Computed values

When Co3Si5P in P-3m1, trigonal (species: O2, start: crystal) is calculated with r²SCAN (remark: the crystal is unstable), the energy release (−ΔE) on reactive uptake of O2 is 8.98 eV per molecule.